Simulation summary

Formula, Space group, Theory, Electronic permittivity by r2SCAN
cesium stannate, C2/m, r2SCAN, 2.98
Mo3Sb4AsTe2, I4/mmm, r2SCAN, 23.13